First-principles data

Within vdW-DF3-opt1, cubic GaNiSn in No. 216 is found to have a unit cell volume (12 atoms) of 207.8 Å³. trigonal C5Ge3Si4Sn4 in No. 156 was studied in rev-vdW-DF2, where its conventional cell volume (Z = 1) equals 278.1 Å³. Within DFT-HSE06, orthorhombic scandium digermanide in No. 70 is found to have a volume of the conventional unit cell of 470.9 Å³, a number of formula units Z of 8 and a volume per atom of 19.62 Å³. tetragonal KO4VY in No. 129 was studied in r²SCAN+U, where its volume of the unit cell (Z = 2) equals 187.7 Å³. hexagonal zirconium monogermanide in No. 194 was studied in rSCAN, where its unit-cell volume (Z = 2) equals 80.92 Å³. AgGaSiSe4 in I-4 was studied in DFT-r2SCAN, where its conventional cell volume equals 357.3 Å³, its number of formula units Z equals 2 and its volume per atom equals 25.52 Å³. Within DFT-r2SCAN, monoclinic N6Na3O2Sc in No. 12 is found to have a unit-cell volume (24 atoms) of 290.2 Å³. trigonal SSe7Sn4 in No. 156 was studied in r²SCAN+rVV10, where its volume of the conventional unit cell equals 311.6 Å³ and its number of formula units Z equals 1. trigonal Fe7Mn2 in No. 162 was studied in DFT-r2SCAN (remark: not the ground state; doubtful: the cells may be in different spin or electronic states, so their differences needn't come from the stated change), where its cell volume equals 90.29 Å³ and its number of formula units Z equals 1. Within DFT-r2SCAN, tetragonal Al2As2Fe2O17Sr7Ti4 in No. 139 is found to have a conventional cell volume (68 atoms) of 883.3 Å³. Within DFT-r2SCAN, rhombohedral CdHgS5Zn3 in No. 160 is found to have a unit cell volume (hexagonal axes) of 656.5 Å³ and a number of atoms in the cell of 30. Within r²SCAN+U, tetragonal FeLaO4Sr in No. 107 is found to have a unit-cell volume (Z = 2) of 190.3 Å³ and a volume per atom of 13.59 Å³. Within PET-OMat-S (machine-learned potential), cubic HfPd7 in No. 225 is found to have a cell volume of 503.0 Å³, a number of formula units Z of 4 and a volume per atom of 15.72 Å³. Within EAM (force field), rhombohedral Au3Pt2 in No. 166 is found to have a volume of the conventional unit cell (hexagonal axes) of 261.4 Å³ and a number of formula units Z of 3. tetragonal CdLiPTe4 in No. 82 was studied in BEEF-vdW, where its conventional cell volume equals 494.3 Å³, its number of formula units Z equals 2 and its volume per atom equals 35.31 Å³. orthorhombic Al4InSb5 in No. 44 was studied in DFT-PBE, where its volume of the unit cell equals 627.4 Å³ and its number of formula units Z equals 2.